First-principles data

Cu<sub>2</sub>YLaGeSi [P3m1] | HSE06 hybrid DFT | theoretical E<sub>gap</sub>: 0.0 eV
Mg5Zn [P4/mmm], (110) surface, 11.2 Å film | r²SCAN-L | theoretical E<sub>gap</sub>: 0.0 eV
Sn<sub>2</sub>CuAuNi<sub>8</sub> [P3m1] | HSE06 hybrid DFT | theoretical E<sub>gap</sub>: 0.0 eV
TiSi<sub>2</sub>O<sub>6</sub> [C2/c] | r2SCAN meta-GGA | theoretical E<sub>gap</sub>: 3.9 eV